DFT results

r²SCAN run on monoclinic Zn2ScAsO6 (C2/c) finished: linear pressure coefficient of E_g = 38.0 meV/GPa, theoretical V(dE_g/dV) = -6.08 eV, theoretical logarithmic volume derivative of the minimum direct bandgap = -6.19 eV, bulk modulus (K) = 160 GPa
r²SCAN run on orthorhombic Li3AlAs2 (Ibam) finished: linear pressure coefficient of E_g = -33.2 meV/GPa, theoretical V(dE_g/dV) = 1.19 eV, theoretical logarithmic volume derivative of the minimum direct bandgap = 0.05 eV, bulk modulus (K) = 35.9 GPa